Sc4Se3SCl4 [No. 42], +2% biaxial strain in the (001) plane by rVV10 → wavenumber of the lowest-lying optical phonon at the Brillouin zone centre (negative if imaginary) 78.88 1/cm
CrTiC2 [No. 160], on the lattice of TiMoC2 by DFT (PBEsol) → wavenumber of the lowest-lying optical phonon at the Brillouin zone centre (negative if imaginary) 216.8 1/cm
SnGeSi6 [No. 25], at 4 GPa by HSE06 hybrid DFT → wavenumber of the lowest-lying optical phonon at the Brillouin zone centre (negative if imaginary) 74.01 1/cm
Rb2BrI [No. 166] by optB88-vdW → wavenumber of the lowest-lying optical phonon at the Brillouin zone centre (negative if imaginary) 63.66 1/cm
Mg2BeHgZn2Te6 [C2], +4.5% shear strain between [100] and [010] by r2SCAN meta-GGA → wavenumber of the lowest-lying optical phonon at the Brillouin zone centre (negative if imaginary) 34.97 1/cm, ε∞ (isotropic average) 7.268, n∞ (orientational average) 2.696
AcCsTeSe [No. 160] by r2SCAN meta-GGA → wavenumber of the lowest-lying optical phonon at the Brillouin zone centre (negative if imaginary) 45.89 1/cm, ε∞ (isotropic average) 4.775, n∞ (orientational average) 2.185, refractive index difference ne − no -0.179
NbW2C2N [Amm2] by DFT (PBEsol) → wavenumber of the lowest-lying optical phonon at the Brillouin zone centre (negative if imaginary) 195.7 1/cm
Ta2Sr4O9 [No. 176], on the lattice of Ca4Ta2O9 by HSE06 hybrid DFT → wavenumber of the lowest-lying optical phonon at the Brillouin zone centre (negative if imaginary) -25.05 1/cm
CuNiIrBa [No. 160], +1.6% biaxial strain in the (0001) plane, other dimensions held by HSE06 hybrid DFT → wavenumber of the lowest-lying optical phonon at the Brillouin zone centre (negative if imaginary) 41.73 1/cm
Cs2AcLaS3O [Pm] by DFT (PBEsol) → wavenumber of the lowest-lying optical phonon at the Brillouin zone centre (negative if imaginary) 38.74 1/cm, ε∞ (isotropic average) 4.607, n∞ (orientational average) 2.147
K6O2S [No. 162], at 3 GPa by r2SCAN meta-GGA → wavenumber of the lowest-lying optical phonon at the Brillouin zone centre (negative if imaginary) -61.48 1/cm
Sc2GeSb [R-3m] by DFT (PBEsol) → wavenumber of the lowest-lying optical phonon at the Brillouin zone centre (negative if imaginary) 127.8 1/cm
Ni2MoMgC [No. 123] by r2SCAN meta-GGA → wavenumber of the lowest-lying optical phonon at the Brillouin zone centre (negative if imaginary) 113.2 1/cm
In3Nb2HfTi6 [No. 65], -1.2% biaxial strain in the (001) plane by PET-OMat-S (machine-learned potential) → wavenumber of the lowest-lying optical phonon at the Brillouin zone centre (negative if imaginary) 55.72 1/cm
Ti4S5Te3 [No. 156] by r2SCAN+rVV10 → wavenumber of the lowest-lying optical phonon at the Brillouin zone centre (negative if imaginary) 15.51 1/cm
Li2MgZn [Fm-3m] by HSE06 hybrid DFT → wavenumber of the lowest-lying optical phonon at the Brillouin zone centre (negative if imaginary) 134.1 1/cm